Calculated properties

crystal	symmetry	functional	result	experiment
Co2Ni2Pt3	C2/m	r2SCAN meta-GGA	energy above the hull (EAH) 90 meV per atom; atomisation energy per atom 5.16 eV/atom; density of states at the Fermi level 0.84 per eV per atom; Sommerfeld parameter γ from the bare DOS at EF 13.93 mJ/(mol K²); ρ 15.17 g/cc; DFT+SOC formation energy -0.036 eV/atom	-
SrInGa	Imm2	r2SCAN meta-GGA	energy above the hull (EAH) 56 meV per atom; atomisation energy per atom 2.90 eV/atom; density of states at the Fermi level 0.21 per eV per atom; Sommerfeld parameter γ from the bare DOS at EF 1.50 mJ/(mol K²); ρ 5.64 g/cc	-
Sr2RhPd4Sb3	P-4m2	r2SCAN meta-GGA	energy above the hull (EAH) 113 meV per atom; atomisation energy per atom 3.98 eV/atom; density of states at the Fermi level 0.70 per eV per atom; Sommerfeld parameter γ from the bare DOS at EF 16.6 mJ/(mol K²); ρ 8.06 g/cc; DFT+SOC formation energy -0.672 eV/atom	-
YbPdTl	P-62m	r2SCAN meta-GGA	energy above the hull (EAH) 0.0 meV per atom; atomisation energy per atom 3.41 eV/atom; density of states at the Fermi level 0.82 per eV per atom; Sommerfeld parameter γ from the bare DOS at EF 5.82 mJ/(mol K²); ρ 11.98 g/cc; DFT+SOC formation energy -0.710 eV/atom	-
HfTaC2	R-3m	r2SCAN meta-GGA	energy above the hull (EAH) 0.0 meV per atom; atomisation energy per atom 8.32 eV/atom; density of states at the Fermi level 0.27 per eV per atom; Sommerfeld parameter γ from the bare DOS at EF 2.56 mJ/(mol K²); ρ 13.58 g/cc; DFT+SOC formation energy -0.927 eV/atom	Ta0.5Hf0.5C (alloy, rock salt, Fm-3m): density = 13.6 g/cm³ (X-ray diffraction)
SrRh(BO3)2	R-3	r2SCAN meta-GGA	energy above the hull (EAH) 88 meV per atom; atomisation energy per atom 5.91 eV/atom; density of states at the Fermi level 0.33 per eV per atom; Sommerfeld parameter γ from the bare DOS at EF 7.8 mJ/(mol K²); ρ 4.50 g/cc	-
Zr4BTe4	C2/m	r2SCAN meta-GGA	energy above the hull (EAH) 9 meV per atom; atomisation energy per atom 5.28 eV/atom; density of states at the Fermi level 0.28 per eV per atom; Sommerfeld parameter γ from the bare DOS at EF 6.03 mJ/(mol K²); ρ 6.62 g/cc; DFT+SOC formation energy -1.045 eV/atom	-
V3Ru5	Cmmm	r2SCAN meta-GGA	energy above the hull (EAH) 71 meV per atom; atomisation energy per atom 5.91 eV/atom; density of states at the Fermi level 0.64 per eV per atom; Sommerfeld parameter γ from the bare DOS at EF 12.08 mJ/(mol K²); ρ 10.15 g/cc	-